[r²SCAN] Ba2RuPtGa6 (R-3m, #166): G = 38.1 GPa, elastic modulus = 98.4 GPa, Poisson's ratio ν = 0.29, mass per unit volume = 7.37 g cm⁻³, bulk modulus −V(∂P/∂V) = 78.4 GPa, A^U = 1.3
[r²SCAN] CeIr2Si (I41/amd, #141): G = 68.3 GPa, elastic modulus = 181 GPa, Poisson's ratio ν = 0.32, mass per unit volume = 12.5 g cm⁻³, bulk modulus −V(∂P/∂V) = 169 GPa, A^U = 0.25